Calculated properties

We ran r²SCAN+U on Rb3CuO2 in P41212, #92 and found that its cell volume V is 560.2 Å³ and its number of formula units Z is 4.
When Co3Ge4 in C2/m, #12 is calculated with DFT-r2SCAN, the cell volume V is 193.3 Å³ and the number of formula units Z is 2.
When Ni2Pd2GeSi in P4mm, #99 is calculated with DFT-r2SCAN, the cell volume V is 78.18 Å³ and the number of formula units Z is 1.
We ran DFT-HSE06 on BaPtZn2Si in I4mm, #107 and found that its cell volume V is 209.0 Å³ and its number of formula units Z is 2.
We ran DFT-PBEsol on Ta3NbW2Pt2 in Pmm2, #25 and found that its cell volume V is 131.9 Å³ and its number of atoms in the cell is 8.
We ran DFT-r2SCAN on OsTe2 in Pnma and found that its cell volume V is 851.8 Å³ and its number of formula units Z is 12.
When AuScS2 in R-3m is calculated with r²SCAN+rVV10, the cell volume V (hexagonal axes, 12 atoms) is 269.3 Å³.
We ran r²SCAN+D3(BJ) on ZrS2 (zirconium disulfide) in P63mc, #186 and found that its cell volume V (6 atoms) is 137.8 Å³.
When LaMnBiO6 in P312, #149 is calculated with PET-OMat-S (machine-learned potential) (remark: not the ground state), the cell volume V is 129.1 Å³, the number of atoms in the cell is 9 and the volume per atom is 14.35 Å³.
When CaHe2TiF6 in Fm-3m, #225 is calculated with DFT-PBEsol, the cell volume V (40 atoms) is 560.5 Å³ and the volume per atom is 14.01 Å³.
We ran DFT-r2SCAN on Sc3Ru2RhGa3 in P-62m, #189 and found that its cell volume V (Z = 1) is 148.8 Å³ and its volume per atom is 16.53 Å³.
When 1T-platinum disulfide is calculated with r²SCAN+D3(BJ), the cell volume V (3 atoms) is 55.58 Å³.